Computed values

At the r²SCAN with HSE06 band edges level, an O monovacancy (VO) in BiTa7O19 in P-6c2, #188 (4h (1/3, 2/3, z) site with z = 0.17) (remark: further charges may be stable) shows a unpaired electrons (charge +2) of 0.00, a unpaired electrons (charge +1) of 1 and a unpaired electrons (charge 0) of 0.00. At the r2SCAN meta-GGA level, the (01-18) surface of Nb2VC2 in R-3m shows a surface energy of 2.30 J/m². According to r2SCAN meta-GGA, RhCu2Au in P4/mmm, #123 has a formation energy of 0.04 eV per atom. According to HSE06 hybrid DFT, Tl2SrInI6 in R3 has a computed least direct gap of 0.75 eV and a computed band gap with spin-orbit coupling of 0.58 eV. At the r2SCAN meta-GGA level, CoPd2Au in R-3m, #166 shows a net magnetic moment of 0.66 μB per atom. According to r2SCAN meta-GGA, Ba6Lu2W3O18 in R-3m, #166 has a rms displacement along one axis at 0 K (Ba) of 0.037 Å, a rms displacement along one axis at 0 K (Lu) of 0.028 Å, a rms displacement along one axis at 0 K (W) of 0.026 Å and a rms displacement along one axis at 0 K (O) of 0.061 Å. At the r²SCAN+rVV10 level, Cs2SnS4 in C2/m, #12 shows an electron mass (along b) of 0.52 m_e, an electron mass (at 4° from c) of 0.93 m_e and an electron mass (at 4° from the normal to the bc plane) of 3.2 m_e. At the MS-B86bl level, Rb2TcBr2I4 in C2/m, #12 (remark: doubtful: it includes the strain energy of another functional's geometry) shows a formation energy of -0.73 eV per atom. According to r²SCAN+rVV10, Ce2AsBr2 in P-3m1, #164 has a net magnetic moment of 0.00 μB per atom. According to WC, CoCu3(010) in C2/m, #12 (7.4 Å thick film) (remark: doubtful: it includes the strain energy of another functional's geometry) has a surface energy of 2.52 J/m². At the r2SCAN meta-GGA level, LaAgZnGa2 in I-4m2 shows an electrons per atom (filled shells, Zn 3d) of 9.9, a band centre from the Fermi level (filled shells, Zn 3d) of -7.33 eV, an electrons per atom (filled shells, Ga 4s) of 1.2, a band centre from the Fermi level (filled shells, Ga 4s) of -6.54 eV, an electrons per atom (filled shells, Ga 4p) of 2.6 and a band centre from the Fermi level (filled shells, Ga 4p) of -2.42 eV. According to r²SCAN+U+rVV10, NiRe2O8 in C2/m, #12 has a hole mass within layers of 3.0 m_e, a hole density of states mass of 1.8 m_e, an effective density of valence states at 300 K of 6.1e+19 per cm³, a distance to the next valence band of its spin of 0.29 eV and a distance to the valence top of the other spin of 0.17 eV.